First-principles data

1. Ca3Al2N4 (space group Pnna), at 600 K: r²SCAN phononic part of the thermal conductivity for heat flow along the crystallographic a axis 2.4 W/m-K, lattice thermal conductivity along the b axis 3.6 W/m-K, LTC along the c-axis 2.1 W/m-K
2. Dy2O3 (space group P-3m1), at 300 K: r²SCAN phononic part of the thermal conductivity for heat flow along the crystallographic a axis 6.0 W/m-K, lattice thermal conductivity along the b axis 6.0 W/m-K, LTC along the c-axis 5.6 W/m-K
3. 2H-CsNiF3, at 300 K: r2SCAN+U κph 4.2 W/m-K, κL (isotopically pure) 4.4 W/m-K, polycrystalline lattice thermal conductivity (100 nm grain size) 3.7 W/m-K, phonon thermal diffusivity Dph 2.0 mm²/s, heat capacity at constant volume (Cv) 2.09 MJ/(m³ K), heat-capacity-weighted anharmonic linewidth-to-frequency ratio in percent 4.6
4. ordered Ba0.25Sr0.5Ca0.25Te (space group P2/m), at 600 K: r2SCAN+rVV10 phononic part of the thermal conductivity for heat flow along the crystallographic a axis 2.1 W/m-K, lattice thermal conductivity along the b axis 2.3 W/m-K, LTC along the c-axis 2.2 W/m-K
5. Mg2Ga2Te5 (space group P-3m1), at 300 K: r2SCAN+rVV10 κph 2.8 W/m-K, κL (isotopically pure) 2.9 W/m-K, polycrystalline lattice thermal conductivity (100 nm grain size) 2.0 W/m-K, phonon thermal diffusivity Dph 2.1 mm²/s, heat capacity at constant volume (Cv) 1.34 MJ/(m³ K), heat-capacity-weighted anharmonic linewidth-to-frequency ratio in percent 2.7
6. rhombohedral double perovskite La2NiMnO6, at 600 K: r2SCAN+U κph 1.5 W/m-K, κL (isotopically pure) 1.5 W/m-K, polycrystalline lattice thermal conductivity (100 nm grain size) 1.4 W/m-K, phonon thermal diffusivity Dph 0.44 mm²/s, heat capacity at constant volume (Cv) 3.34 MJ/(m³ K), heat-capacity-weighted anharmonic linewidth-to-frequency ratio in percent 7.4
7. BaLa2S4 (space group I-42d), at 600 K: r2SCAN+rVV10 κph 1.1 W/m-K, κL (isotopically pure) 1.1 W/m-K, polycrystalline lattice thermal conductivity (100 nm grain size) 0.90 W/m-K, phonon thermal diffusivity Dph 0.66 mm²/s, heat capacity at constant volume (Cv) 1.61 MJ/(m³ K), heat-capacity-weighted anharmonic linewidth-to-frequency ratio in percent 5.0
8. LaAg2O4 (space group C2/c), at 600 K: r²SCAN phononic part of the thermal conductivity for heat flow along the crystallographic a axis 5.2 W/m-K, lattice thermal conductivity along the b axis 5.3 W/m-K, LTC along the c-axis 5.1 W/m-K
9. Al2GeTe (space group I-42d), at 300 K: r2SCAN+rVV10 phononic part of the thermal conductivity for heat flow along the crystallographic a axis 24 W/m-K, lattice thermal conductivity along the b axis 24 W/m-K, LTC along the c-axis 22 W/m-K
10. Ni2MnGeO6 (space group R3), at 300 K: r2SCAN+U κph 17 W/m-K, κL (isotopically pure) 17 W/m-K, polycrystalline lattice thermal conductivity (100 nm grain size) 9.4 W/m-K, phonon thermal diffusivity Dph 5.3 mm²/s, heat capacity at constant volume (Cv) 3.23 MJ/(m³ K), heat-capacity-weighted anharmonic linewidth-to-frequency ratio in percent 1.2
11. Ag4SiO4 (space group P42/n), at 300 K: r²SCAN phononic part of the thermal conductivity for heat flow along the crystallographic a axis 1.1 W/m-K, lattice thermal conductivity along the b axis 1.1 W/m-K, LTC along the c-axis 0.82 W/m-K
12. CdBeO2 (space group I-42d), at 300 K: r²SCAN phononic part of the thermal conductivity for heat flow along the crystallographic a axis 9.2 W/m-K, lattice thermal conductivity along the b axis 9.2 W/m-K, LTC along the c-axis 8.3 W/m-K
13. ternesite (Ca5Si2O8(SO4)), at 300 K: r²SCAN phononic part of the thermal conductivity for heat flow along the crystallographic a axis 1.3 W/m-K, lattice thermal conductivity along the b axis 1.2 W/m-K, LTC along the c-axis 1.2 W/m-K
14. TeSe2 (space group C2), at 600 K: r2SCAN+rVV10 κph 1.0 W/m-K, κL (isotopically pure) 1.0 W/m-K, polycrystalline lattice thermal conductivity (100 nm grain size) 0.88 W/m-K, phonon thermal diffusivity Dph 0.72 mm²/s, heat capacity at constant volume (Cv) 1.43 MJ/(m³ K), heat-capacity-weighted anharmonic linewidth-to-frequency ratio in percent 5.3
15. chalcopyrite CuBSe2 (space group I-42d), at 600 K: r²SCAN κph 3.4 W/m-K, κL (isotopically pure) 3.5 W/m-K, polycrystalline lattice thermal conductivity (100 nm grain size) 2.3 W/m-K, phonon thermal diffusivity Dph 1.5 mm²/s, heat capacity at constant volume (Cv) 2.34 MJ/(m³ K), heat-capacity-weighted anharmonic linewidth-to-frequency ratio in percent 3.1
16. Ba3Ge2B6O16 (space group P-1), at 600 K: r²SCAN κph 1.3 W/m-K, κL (isotopically pure) 1.3 W/m-K, polycrystalline lattice thermal conductivity (100 nm grain size) 1.2 W/m-K, phonon thermal diffusivity Dph 0.44 mm²/s, heat capacity at constant volume (Cv) 2.94 MJ/(m³ K), heat-capacity-weighted anharmonic linewidth-to-frequency ratio in percent 5.9
17. K3B6O10Cl (space group R3m), at 300 K: r²SCAN κph 2.0 W/m-K, κL (isotopically pure) 2.0 W/m-K, polycrystalline lattice thermal conductivity (100 nm grain size) 1.7 W/m-K, phonon thermal diffusivity Dph 1.1 mm²/s, heat capacity at constant volume (Cv) 1.86 MJ/(m³ K)
18. Ce3MgAlS7 (space group P63), at 300 K: r²SCAN κph 1.9 W/m-K, κL (isotopically pure) 1.9 W/m-K, polycrystalline lattice thermal conductivity (100 nm grain size) 1.3 W/m-K, phonon thermal diffusivity Dph 1.1 mm²/s, heat capacity at constant volume (Cv) 1.66 MJ/(m³ K), heat-capacity-weighted anharmonic linewidth-to-frequency ratio in percent 2.1
19. NiSnF4 (space group P-1), at 300 K: r2SCAN+U phononic part of the thermal conductivity for heat flow along the crystallographic a axis 1.5 W/m-K, lattice thermal conductivity along the b axis 1.5 W/m-K, LTC along the c-axis 1.3 W/m-K
20. GaSnON (space group Pca21), at 300 K: r2SCAN+rVV10 κph 24 W/m-K, κL (isotopically pure) 25 W/m-K, polycrystalline lattice thermal conductivity (100 nm grain size) 7.7 W/m-K, phonon thermal diffusivity Dph 12 mm²/s, heat capacity at constant volume (Cv) 2.06 MJ/(m³ K), heat-capacity-weighted anharmonic linewidth-to-frequency ratio in percent 0.57
21. ordered MgSn0.5Ge0.5P2 (space group I-4), at 300 K: r²SCAN κph 18 W/m-K, κL (isotopically pure) 19 W/m-K, polycrystalline lattice thermal conductivity (100 nm grain size) 7.0 W/m-K, phonon thermal diffusivity Dph 12 mm²/s, heat capacity at constant volume (Cv) 1.55 MJ/(m³ K), heat-capacity-weighted anharmonic linewidth-to-frequency ratio in percent 0.72
22. InTe (space group R-3m), at 600 K: r2SCAN+rVV10 phononic part of the thermal conductivity for heat flow along the crystallographic a axis 2.9 W/m-K, lattice thermal conductivity along the b axis 2.9 W/m-K, LTC along the c-axis 0.55 W/m-K
23. Mg2GeI6 (space group P-31m), at 300 K: r2SCAN+rVV10 phononic part of the thermal conductivity for heat flow along the crystallographic a axis 2.1 W/m-K, lattice thermal conductivity along the b axis 2.1 W/m-K, LTC along the c-axis 0.59 W/m-K
24. RbAu(IO3)4 (space group C2), at 300 K: r²SCAN κph 0.94 W/m-K, κL (isotopically pure) 0.94 W/m-K, polycrystalline lattice thermal conductivity (100 nm grain size) 0.82 W/m-K, phonon thermal diffusivity Dph 0.49 mm²/s, heat capacity at constant volume (Cv) 1.94 MJ/(m³ K), heat-capacity-weighted anharmonic linewidth-to-frequency ratio in percent 3.2
25. LaSbO4 (space group P21/c), at 300 K: r²SCAN κph 2.8 W/m-K, κL (isotopically pure) 2.8 W/m-K, polycrystalline lattice thermal conductivity (100 nm grain size) 2.1 W/m-K, phonon thermal diffusivity Dph 1.3 mm²/s, heat capacity at constant volume (Cv) 2.16 MJ/(m³ K), heat-capacity-weighted anharmonic linewidth-to-frequency ratio in percent 1.7
26. PtVO4 (space group I41md), at 300 K: r²SCAN κph 23 W/m-K, κL (isotopically pure) 23 W/m-K, polycrystalline lattice thermal conductivity (100 nm grain size) 11 W/m-K, phonon thermal diffusivity Dph 8.0 mm²/s, heat capacity at constant volume (Cv) 2.86 MJ/(m³ K), heat-capacity-weighted anharmonic linewidth-to-frequency ratio in percent 1.1
27. RhSbS4 (space group C2/m), at 300 K: r2SCAN+rVV10 κph 27 W/m-K, κL (isotopically pure) 27 W/m-K, polycrystalline lattice thermal conductivity (100 nm grain size) 12 W/m-K, phonon thermal diffusivity Dph 15 mm²/s, heat capacity at constant volume (Cv) 1.77 MJ/(m³ K), heat-capacity-weighted anharmonic linewidth-to-frequency ratio in percent 0.60
28. TlSbTe2 (space group R-3m), at 300 K: r2SCAN+rVV10 phononic part of the thermal conductivity for heat flow along the crystallographic a axis 1.2 W/m-K, lattice thermal conductivity along the b axis 1.2 W/m-K, LTC along the c-axis 0.92 W/m-K [observed: thermal conductivity = 0.6 W/(m K) (α-NaFeO2 type, lattice part)]
29. CaBi2O6 (space group P42/mnm), at 600 K: r²SCAN phononic part of the thermal conductivity for heat flow along the crystallographic a axis 4.1 W/m-K, lattice thermal conductivity along the b axis 4.1 W/m-K, LTC along the c-axis 3.9 W/m-K
30. ZnInCrS4 (space group Imma), at 600 K: r²SCAN phononic part of the thermal conductivity for heat flow along the crystallographic a axis 4.3 W/m-K, lattice thermal conductivity along the b axis 3.5 W/m-K, LTC along the c-axis 3.7 W/m-K
31. AgCu2MnS4 (space group I-42m), at 300 K: r²SCAN (remark: metallic, and in good metals electrons carry most of the heat; the lattice part leaves out scattering by electrons, so may be too high) κph 1.5 W/m-K, κL (isotopically pure) 1.5 W/m-K, polycrystalline lattice thermal conductivity (100 nm grain size) 1.1 W/m-K, phonon thermal diffusivity Dph 0.75 mm²/s, heat capacity at constant volume (Cv) 2.01 MJ/(m³ K), heat-capacity-weighted anharmonic linewidth-to-frequency ratio in percent 3.7
32. BaCaMgP2 (space group Cmc21), at 300 K: r2SCAN+rVV10 phononic part of the thermal conductivity for heat flow along the crystallographic a axis 3.9 W/m-K, lattice thermal conductivity along the b axis 2.2 W/m-K, LTC along the c-axis 2.7 W/m-K